First-principles data

The (100) facet of Fe$_3$Sr$_2$O$_3$Se$_2$ (Pbam, no. 55) (O-terminated, with Fe and SrSe beneath) was studied in r²SCAN, where its computed surface bandgap E$_g$ equals 0.77 eV.
strontium molybdate (SrMoO$_4$) (C2/m, no. 12) was studied in r²SCAN, where its conduction-band effective mass equals 2.20 m_e.
Within r²SCAN, RuLaBaGeO (P4/nmm, no. 129) is found to have a bulk elastic modulus of 73 GPa.
Nb$_2$PbSrO$_8$ (C2/m, no. 12) was studied in mBEEF, where its mean atomic volume equals 17.4 Å³ per atom.